Calculated properties

Compound	Symmetry	Case	Method	Mobility of electrons in the cell [cm²/(V s)]	Mobility of holes in the cell [cm²/(V s)]
ordered CdTe0.875S0.125	P-42m	light: sun, lifetime: 1, gap: HSE06, bands: semilocal	AMSET (on r2SCAN's bands)	597.8	42.1
CdIn2P2Te	Imm2	light: sun, lifetime: 1, gap: HSE06, bands: semilocal	AMSET (on r2SCAN's bands)	1560.7	143.4